RaVN₂ [Cmce] was studied in DFT (r2SCAN), where its E$_{form}$ equals -1.2 eV atom⁻¹.

Within r²SCAN+rVV10 with HSE06 band edges, Li$_{3}$TaO$_{4}$(001) grown on MgO(100) is found to have an E$_{v}$(film) - E$_{v}$(substrate) of -0.532 eV and an E$_{c}$(film) - E$_{c}$(substrate) of -1.07 eV.

The (010) facet of monoclinic In$_{3}$AsS$_{3}$ [Cm] (6.1-Å-thick slab) was studied in DFT (LDA), where its surface electron affinity (EA) equals 4.8 eV.

SmBS3 [Pna21] (at 300 K) was studied in DFT (r2SCAN), where its third-order force as a percentage of the second-order force for classical thermal displacements equals 16, its percent of heat-carrying phonon scattering due to four-phonon processes equals 16 and its percentage contribution of tunneling to thermal conductivity equals 12.

The point defect P$_\text{i}$ in tetragonal B$_{2}$AsP [P$\bar{4}$m2] was studied in hybrid DFT (HSE06), where its (−/0) thermodynamic transition level above the valence band edge equals 0.89 eV and its (−/0) thermodynamic transition level below the conduction band edge equals 0.91 eV.

Li4Mo5O17 [P-1] was studied in hybrid DFT (HSE06), where its theoretical direct band gap equals 4.51 eV and its theoretical band gap in the presence of spin-orbit coupling equals 4.50 eV.

monoclinic Sr$_{3}$Co$_{2}$NbO$_{9}$ [C2] was studied in r²SCAN+U, where its relative change in magnetic moment per unit volumetric strain, (dM/M)/(dV/V) equals 0.39 and its bulk modulus equals 141 GPa.

tetragonal Ti$_{2}$CrPd [P4/mmm] was studied in DFT (r2SCAN), where its total magnetic moment per atom equals 0.1 μB per atom.